Task: estimate the r2SCAN meta-GGA result for Ca1 Ge1 O6 Se1 [P312] (at 600 K).
Answer: Λ_median of heat-carrying phonons 16 nm, median group velocity of heat-carrying phonons 3.8 km s⁻¹ and median τ_ph (heat carriers) 4.2 ps

Q: What does r2SCAN+rVV10 give for GaIrS3 [P21/m] (at 600 K)?
A: The Λ_median of heat-carrying phonons is 49 nm, the median group velocity of heat-carrying phonons is 2.5 km s⁻¹ and the median τ_ph (heat carriers) is 16 ps.

Q: What does r2SCAN+rVV10 give for Se10 V1 W4 [R3m] (at 300 K)?
A: The Λ_median of heat-carrying phonons is 160 nm, the median group velocity of heat-carrying phonons is 2.6 km s⁻¹ and the median τ_ph (heat carriers) is 55 ps.

Task: estimate the r2SCAN+rVV10 result for La3Au3Bi4 [I-43d] (at 300 K).
Answer: Λ_median of heat-carrying phonons 62 nm, median group velocity of heat-carrying phonons 1.7 km s⁻¹ and median τ_ph (heat carriers) 25 ps